ZrTiTa$_2$Mo$_6$ (Amm2, orthorhombic) was studied in r²SCAN, where its unit-cell volume equals 333.0 Å³, its number of atoms in the cell equals 20 and its volume per atom equals 16.65 Å³.

Within r²SCAN, Si7Ge (P-43m) is found to have a unit-cell volume of 163.2 Å³, a number of formula units Z of 1 and a volume per atom of 20.40 Å³.

Within PET-OMat-S (machine-learned potential), TaMoW$_2$Co$_8$ (P3m1, trigonal) is found to have a unit-cell volume (Z = 1) of 146.1 Å³ and a volume per atom of 12.18 Å³.

Within r2SCAN-L, MoPt2-type CrNi$_2$ is found to have a unit-cell volume (6 atoms) of 64.30 Å³ and a volume per atom of 10.72 Å³.

Sc3InN4 (R-3m) was studied in PET-OMAD-S+D3(BJ) (machine-learned potential), where its unit-cell volume (hexagonal axes) equals 269.2 Å³ and its number of formula units Z equals 3.

Na3FeP2 (Ibam) was studied in r²SCAN, where its unit-cell volume (24 atoms) equals 507.8 Å³ and its volume per atom equals 21.16 Å³.

Within r²SCAN, YAg2F6 (C2/m) is found to have a unit-cell volume of 281.5 Å³ and a number of formula units Z of 2.

Within MS-B86bl, Ti$_2$Ag$_5$ (I4/mmm, tetragonal) is found to have a unit-cell volume (Z = 2) of 240.4 Å³.

Within r²SCAN, tetragonal CsPb$_2$Cl$_5$ is found to have a unit-cell volume of 998.1 Å³ and a number of atoms in the cell of 32.

Within r²SCAN, Ag24In7Si (Pm-3m) is found to have a unit-cell volume of 581.1 Å³ and a number of atoms in the cell of 32.

Within PBE, ZrFeSi (Pnma) is found to have a unit-cell volume (Z = 4) of 178.8 Å³.

Al2PAs (P-4m2) was studied in PBE, where its unit-cell volume equals 88.78 Å³, its number of atoms in the cell equals 4 and its volume per atom equals 22.20 Å³.

Within HSE06, EuAg$_3$Ga (I4mm, tetragonal) (remark: doubtful: it relaxed to a cell whose proportions differ from the given one's by over 8%) is found to have a unit-cell volume (Z = 2) of 229.1 Å³.

Within PBEsol, La$_2$OsRhSi$_4$ (Amm2, orthorhombic) is found to have a unit-cell volume (16 atoms) of 298.5 Å³ and a volume per atom of 18.66 Å³.

Ag$_2$Cl (P-3m1, trigonal) was studied in PBE+D3+SOC, where its unit-cell volume (Z = 1) equals 57.99 Å³.

Within optB88-vdW, trigonal SnZrHfTe6 (P3m1) is found to have a unit-cell volume (Z = 1) of 296.5 Å³ and a volume per atom of 32.94 Å³.